First-principles data

Crystal	Symmetry	Theory	Electron-phonon coupling λ in r2SCAN
monoclinic Ge1 Sc4 Te3	P2/c, #13	linear response in r2SCAN	0.22
monoclinic Ge4 La3 Pd7	C2/m, #12	linear response in r2SCAN	0.52